First-principles data

* W2S3Se (space group Cm): MACE-MPA-0+D3(BJ) (machine-learned potential) unit cell volume 219.1 Å³, number of formula units Z 2
* Pd-Cu-Zn compound PdCuZn2 (space group P4/mmm): rMS-RPBEl unit cell volume (Z = 1) 53.48 Å³
* cadmium ruthenium phosphide (CdRuP2) (space group R3m): vdW-DF unit cell volume (hexagonal axes, Z = 3) 268.4 Å³
* CsTlTa2O6 (space group P4mm): PBEsol unit cell volume 167.1 Å³, number of atoms in the cell 10, volume per atom 16.71 Å³
* Hf3Sn (space group Pm-3m): PBEsol unit cell volume (4 atoms) 84.08 Å³
* Sc-Ir-Ga compound Sc3IrGa5 (space group P-62m): HSE06 unit cell volume (9 atoms) 157.2 Å³
* LiTi(CN2)2 (space group Pbcn): r2SCAN unit cell volume 339.5 Å³, number of formula units Z 4
* indium antimonide (InSb) (space group P4/nmm): PET-OMAD-S (machine-learned potential) unit cell volume 110.3 Å³, number of formula units Z 2, volume per atom 27.59 Å³
* Ga3Al2P3As2 (space group R3m): r2SCAN unit cell volume (hexagonal axes, 30 atoms) 639.6 Å³
* PtGeSb2Te5 (space group P3m1): rev-vdW-DF2 unit cell volume (9 atoms) 253.5 Å³, volume per atom 28.17 Å³
* K2HgGeSe4 (space group I-42m): r2SCAN unit cell volume 448.2 Å³, number of formula units Z 2
* Ti2Mg (space group P63/mmc): PET-OMat-S (machine-learned potential) unit cell volume (6 atoms) 110.8 Å³, volume per atom 18.47 Å³
* calcium lutetium oxide (Ca2Lu2O5) (space group R-3m): HSE06 unit cell volume (hexagonal axes) 743.6 Å³, number of atoms in the cell 54, volume per atom 13.77 Å³
* scandium gallium aluminum nitride (ScGaAl2N4) (space group P-42m): PBE unit cell volume 96.13 Å³, number of formula units Z 1
* Mn-Fe-Co compound MnFe2Co (space group P3m1): MEAM (force field) unit cell volume 46.70 Å³, number of atoms in the cell 4
* SnReMoS6 (space group P3m1): r2SCAN+rVV10 unit cell volume (Z = 1) 176.0 Å³, volume per atom 19.55 Å³
* Cd-Pd-Ga-Al compound Cd4Pd2GaAl (space group P-6m2): PET-OMat-S (machine-learned potential) unit cell volume 152.5 Å³, number of formula units Z 1
* tantalum titanium carbide (Ta2Ti4C3) (space group P3m1): r2SCAN+SOC unit cell volume 120.1 Å³, number of formula units Z 1
* LuTiO3 perovskite: r2SCAN+U unit cell volume 225.6 Å³, number of formula units Z 4
* Y4N2STe2 (space group C2/m): PET-OMat-S+D3(BJ) (machine-learned potential) unit cell volume (Z = 2) 417.3 Å³
* KTl(SeH)2 (space group I4/m): r2SCAN unit cell volume (24 atoms) 559.9 Å³, volume per atom 23.33 Å³
* MgCdSeS (space group Cc): r2SCAN unit cell volume 410.7 Å³, number of formula units Z 4
* cobalt nickel silicide (CoNiSi2) (space group Pmc21): GFN1-xTB (tight binding) unit cell volume 103.7 Å³, number of formula units Z 2
* lithium cerium neptunium sulfide (Li2CeNpS4) (space group P2/m): r2SCAN unit cell volume 177.7 Å³, number of atoms in the cell 8
* Nb-W compound Nb6W (space group C2/m): PBEsol unit cell volume (14 atoms) 240.7 Å³, volume per atom 17.20 Å³
* ThBe2H3 (space group P-3m1): r2SCAN unit cell volume 59.04 Å³, number of formula units Z 1, volume per atom 9.840 Å³
* Cs2TiSiO5 (space group C2): r2SCAN unit cell volume (36 atoms) 726.1 Å³, volume per atom 20.17 Å³
* InMo6Se8 Chevrel phase: r2SCAN unit cell volume (hexagonal axes) 977.0 Å³, number of atoms in the cell 45
* HfRu2P2 (space group I4/mmm): PET-MAD-S 1.6 (machine-learned potential) unit cell volume (10 atoms) 144.0 Å³, volume per atom 14.40 Å³
* distrontium rhodate (Sr2RhO4) (space group I4/mmm): PET-OMat-S (machine-learned potential) unit cell volume (14 atoms) 196.6 Å³
* Sr2SiS4 (space group P21): r2SCAN+rVV10 unit cell volume (14 atoms) 338.1 Å³
* Zn3Po2Se (space group Cc): r2SCAN+rVV10 unit cell volume (24 atoms) 669.4 Å³